Calculated properties

Ba2ZnAsN in P21/m by r2SCAN+rVV10 and r2SCAN -> strongest infrared line 543 cm-1, strongest infrared line's intensity 1328 km/mol, total infrared intensity 3874 km/mol, highest polar longitudinal frequency 604 cm-1
monoclinic Ga4O8Si in C2/m, P_Si, defect formation energy minimized over growth conditions by r2SCAN with HSE06 band edges -> formation energy with Fermi level in mid gap 0.55 eV
tetragonal F4HgYb in P4/mmm by r²SCAN -> wavelength (dip in reflectance) 520 nm, reflectance (dip in reflectance) 3 %
CrB-type ScSi, neutral V_Sc, Sc-rich by r²SCAN -> unrelaxed formation energy 3.47 eV, change of net moment 0.0 μB
SrCa4(PO4)3F in P63 by r²SCAN -> net moment 0.00 μB per atom
trigonal CV2 in P-3m1 by PBEsol+DMFT -> largest lasting moment of a d shell in the paramagnet 0.068 μB, largest instantaneous moment of a d shell 1.771 μB, mass enhancement of the quasiparticles 1.212
tetragonal HfO6Pb2Ti in P4/mmm by WC -> hole mass (harmonic mean over directions) 0.426 m_e
La2AgAu3Si4 in C222 by PET-OMat-S (machine-learned potential) -> bulk modulus 105 GPa
tetragonal Ag2La2O2SSe in P4mm by r²SCAN -> strongest Raman line 88 cm-1, strongest Raman line percent of area 21, strongest Raman line efficiency 430 ×10⁻⁹ per cm per sr, total Raman efficiency 2100 ×10⁻⁹ per cm per sr, mean electronic permittivity 6.48
half-Heusler ErNiSb by r²SCAN (remark: signs depend on the cell's orientation) -> second-harmonic coefficient (d14) -202 pm/V
rhombohedral AlH6Pr in R-3m by r²SCAN -> volume 9.1 Å³ per atom
Sc3IrIn3Sn2 in P-62m by r²SCAN -> states at the Fermi level per eV per atom of its element (Sc 3d) 0.63, states at the Fermi level per eV per atom of its element (Ir 5d) 0.14, states at the Fermi level per eV per atom of its element (In 5s) 0.018, states at the Fermi level per eV per atom of its element (In 5p) 0.11, states at the Fermi level per eV per atom of its element (Sn 5s) 0.010, states at the Fermi level per eV per atom of its element (Sn 5p) 0.077